Simulation summary

Within r2SCAN+rVV10, Si1 Sn1 Te3 [P-31m] is found to have a cell volume of 314.8 Å³, a number of formula units Z of 2 and a volume per atom of 31.48 Å³.
half-Heusler TiCoAs [F-43m] was studied in PBEsol, where its unit-cell volume equals 169.8 Å³ and its number of atoms in the cell equals 12.